Simulation summary

## CaSnP2 (I-42d)
r2SCAN results
frequency of the lowest Γ-point optical mode (negative values denote imaginary frequencies): 76.65 cm^-1
⟨ε∞⟩: 8.213
directionally averaged long-wavelength refractive index: 2.866

## CuIn3N2S2 (P-4m2)
HSE06 results
frequency of the lowest Γ-point optical mode (negative values denote imaginary frequencies): 62.32 cm^-1

## Ga3LiSc2 (P3m1)
PET-MAD-S 1.6 (machine-learned potential) results
frequency of the lowest Γ-point optical mode (negative values denote imaginary frequencies): 125.4 cm^-1

## MgHg5Se4Te2 (P3m1)
SG4 results
frequency of the lowest Γ-point optical mode (negative values denote imaginary frequencies): 15.50 cm^-1

## Zr2MoRh (Fm-3m)
PET-OMAD-S (machine-learned potential) results
frequency of the lowest Γ-point optical mode (negative values denote imaginary frequencies): 165.9 cm^-1

## Lu2SiS (R-3m), on the lattice of Sc2SiS
r2SCAN results
frequency of the lowest Γ-point optical mode (negative values denote imaginary frequencies): 116.3 cm^-1

## AuLiTlY (F-43m)
PET-OMat-S (machine-learned potential) results
frequency of the lowest Γ-point optical mode (negative values denote imaginary frequencies): 96.86 cm^-1

## BiMg4P2Rb (P4/mmm)
r2SCAN results
frequency of the lowest Γ-point optical mode (negative values denote imaginary frequencies): 24.40 cm^-1
average lattice thermal conductivity at 300 K: 1.457 W/mK
300 K lattice thermal conductivity (LTC) transverse to the c axis: 1.992 W/mK
c-axis phonon thermal conductivity κph at T = 300 K: 0.386 W/mK
average lattice thermal conductivity of the isotopically pure crystal at 300 K: 1.500 W/mK

## α-mercuric sulfide, -1.6% biaxial strain in the (11-20) plane
r2SCAN+D3(BJ) results
frequency of the lowest Γ-point optical mode (negative values denote imaginary frequencies): 37.41 cm^-1

## CoFePt2 (Pmmm)
r2SCAN results
frequency of the lowest Γ-point optical mode (negative values denote imaginary frequencies): 68.56 cm^-1

## CuMgNiZn (F-43m), at 10 GPa
r2SCAN results
frequency of the lowest Γ-point optical mode (negative values denote imaginary frequencies): 169.4 cm^-1

## AuIn2Ni (R3m)
PET-OMat-S (machine-learned potential) results
frequency of the lowest Γ-point optical mode (negative values denote imaginary frequencies): 44.73 cm^-1

## ordered Sr0.5Ca0.5O2 (C2)
r2SCAN results
frequency of the lowest Γ-point optical mode (negative values denote imaginary frequencies): 132.0 cm^-1
average lattice thermal conductivity at 300 K: 5.408 W/mK
average lattice thermal conductivity of the isotopically pure crystal at 300 K: 5.427 W/mK

## ordered GaAs0.2Sb0.8 (R3m)
PBEsol results
frequency of the lowest Γ-point optical mode (negative values denote imaginary frequencies): 33.39 cm^-1

## C2NNbW2 (Amm2)
HSE06 results
frequency of the lowest Γ-point optical mode (negative values denote imaginary frequencies): 202.1 cm^-1

## BiInO8Ta2 (P-1), -0.8% biaxial strain in the (001) plane
r2SCAN results
frequency of the lowest Γ-point optical mode (negative values denote imaginary frequencies): 53.43 cm^-1

## Ta3W2Zr (P4/mmm), +1% uniaxial strain along [001]
PET-OMAD-S (machine-learned potential) results
frequency of the lowest Γ-point optical mode (negative values denote imaginary frequencies): 62.90 cm^-1

## AuPd2Zr (I4/mmm)
MACE-MPA-0 (machine-learned potential) results
frequency of the lowest Γ-point optical mode (negative values denote imaginary frequencies): 115.0 cm^-1

## ordered Cd0.5Hg0.5S (Pmn2_1)
r2SCAN results
frequency of the lowest Γ-point optical mode (negative values denote imaginary frequencies): 21.59 cm^-1

## As2Ga3InP2 (Pm)
PBEsol results
frequency of the lowest Γ-point optical mode (negative values denote imaginary frequencies): 39.79 cm^-1

## PbSe2Sn2Te (P3m1)
PET-OMAD-S (machine-learned potential) results
frequency of the lowest Γ-point optical mode (negative values denote imaginary frequencies): 32.30 cm^-1

## tantalum disilicide (Cmcm)
r2SCAN results
frequency of the lowest Γ-point optical mode (negative values denote imaginary frequencies): 74.43 cm^-1

## IrMo4RuW2 (Pmmm)
PET-OMAD-S (machine-learned potential) results
frequency of the lowest Γ-point optical mode (negative values denote imaginary frequencies): 87.06 cm^-1

## BiCuS2 (I-42d)
HSE06 results
frequency of the lowest Γ-point optical mode (negative values denote imaginary frequencies): -59.87 cm^-1

## Ba2MgSr (P4/mmm)
PBEsol results
frequency of the lowest Γ-point optical mode (negative values denote imaginary frequencies): 57.08 cm^-1
e-ph resistivity at 300 K (I ∥ ab): 52.85 uOhm cm
phonon contribution to the c-axis resistivity at 300 K: 131.9 uOhm cm
e-ph coupling constant: 0.330
electronic mean free path ℓ at 300 K: 4.880 nm

## AsF6O2Pt (Cmmm)
r2SCAN+D3(BJ) results
frequency of the lowest Γ-point optical mode (negative values denote imaginary frequencies): -150.9 cm^-1

## BeHg2Zn2Se5 (I-4m2), +2.4% uniaxial strain along [100]
r2SCAN results
frequency of the lowest Γ-point optical mode (negative values denote imaginary frequencies): 22.48 cm^-1

## pyrochlore-type scandium disilicate, at 8 GPa
HSE06 results
frequency of the lowest Γ-point optical mode (negative values denote imaginary frequencies): 61.51 cm^-1

## BaCa2OP2Sr (I4mm), +1% uniaxial strain along [001]
MACE-MPA-0 (machine-learned potential) results
frequency of the lowest Γ-point optical mode (negative values denote imaginary frequencies): 74.97 cm^-1

## Al5Ni4Ru (P4/mmm)
MACE-MPA-0 (machine-learned potential) results
frequency of the lowest Γ-point optical mode (negative values denote imaginary frequencies): 85.05 cm^-1

## MgCdSe2 (Pmn21)
HSE06 results
frequency of the lowest Γ-point optical mode (negative values denote imaginary frequencies): 37.88 cm^-1

## PtSbTe (Pmn2_1)
r2SCAN results
frequency of the lowest Γ-point optical mode (negative values denote imaginary frequencies): 63.37 cm^-1